DFT results

| Formula | System | Method | Thermoelectric power (TEP) at 900 K with doping of 1e+18 per cubic centimetre [uV/K] | Thermoelectric power (TEP) at 900 K with doping of 1e+19 per cubic centimetre [uV/K] | Thermoelectric power (TEP) at 900 K with doping of 1e+20 per cubic centimetre [uV/K] | Thermoelectric power (TEP) at 900 K with doping of 1e+21 per cubic centimetre [uV/K] |
|---|---|---|---|---|---|---|
| polar orthorhombic zirconium(IV) oxide | n-type carriers | r2SCAN + spin-orbit coupling | -857 | -658 | -460 | -262 |